Computed values

Formula; Space group; Functional; Remark; ΔE_mix vs. I4/mcm Ta2Co and I4/mcm V2Co [meV per atom]
TaVCo; Ima2; WC; doubtful: it includes the strain energy of another functional's geometry; 29.04